Simulation summary

Q: What does r2SCAN+rVV10 give for the (10-10) surface of hexagonal Rb3O (P63/mcm)?
A: The work function Φ is 1.96 eV.

Task: estimate the DFT-r2SCAN result for the (0001) surface of trigonal In6MgBa2 (P-3m1) (Mg termination above Ba).
Answer: work function Φ 2.57 eV

Task: estimate the DFT (LDA) result for a film with its surfaces parallel to the (10-10) planes of Al6Cu3Sr2 (about 13 Å thick (on the ordered crystal's own axes), with Au for the outermost Cu).
Answer: work function Φ 3.54 eV

Q: What does DFT-r2SCAN give for the (20-25) surface of rhombohedral CoMn4 (R-3m)?
A: The work function Φ is 3.63 eV.

Task: estimate the r2SCAN+rVV10 result for the (100) surface of tetragonal ZnLa5Te4 (I4/m) (LaTe termination above LaZn).
Answer: work function Φ 3.05 eV

Task: estimate the DFT-r2SCAN result for the (001) surface of orthorhombic ScMnZnS4 (Imma) (2 S termination above 2 Sc).
Answer: work function Φ 5.65 eV

Task: estimate the DFT-r2SCAN result for the (111) surface of MnCo2As (Fm-3m).
Answer: work function Φ 4.64 eV

Task: estimate the DFT-r2SCAN result for the (111) surface of cubic NiGe2 (nickel digermanide) (Fm-3m) (no spin).
Answer: work function Φ 4.55 eV

Task: estimate the HSE12 result for the (100) surface of tetragonal PdRhLaSbAs (P4/nmm) (17.9 Å film).
Answer: work function Φ 4.26 eV

Q: What does DFT-r2SCAN give for the (001) surface of tetragonal Ag6SiO8S (I41/amd) (4 Ag termination above 4 O)?
A: The work function Φ is 4.28 eV.

Q: What does r2SCAN+SOC give for the (110) surface of tetragonal Ir2Sc3Mg (P4/mmm) (4.4 Å film)?
A: The work function Φ is 3.57 eV.

Q: What does DFT-r2SCAN give for the (111) surface of inverse Heusler GaCoFe2 (a half-occupied layer of Fe termination above Fe and Co)?
A: The work function Φ is 3.95 eV.

Task: estimate the DFT-HSE06 result for the (110) surface of tetragonal Mg2Sr3 (P4/mmm) (11.8 Å film).
Answer: work function Φ 2.74 eV

Task: estimate the r2SCAN+rVV10 result for the (111) surface of monoclinic AgSbTe (P2/c).
Answer: work function Φ 4.85 eV

Q: What does DFT-r2SCAN give for the (11-3) surface of monoclinic Fe3Mn2 (C2/c)?
A: The work function Φ is 4.01 eV.

Task: estimate the DFT-r2SCAN result for the (110) surface of tetragonal Au7Ir3Zr5 (I4mm).
Answer: work function Φ 4.41 eV